{"compound": "LiZr2S3", "space_group": "P3_1", "method": "a learned potential, harmonic, on a structure that the potential relaxed and DFT didn't", "ratio of the lowest phonon gap's upper edge to its lower (1 if there is no gap) by a learned potential": 1.14, "zero-point energy by a learned potential [meV per atom]": 47.4, "vibrational entropy at 298 K by a learned potential [J/(mol K)]": 139.8}